Simulation summary

Crystal & Symmetry & Method & Imaginary part of the film's refractive index at 193 nm & Film n at 193 nm \\
\hline
L12 Pd3Sn & Pm-3m & r²SCAN, with independent particles & 1.64 & 1.50 \\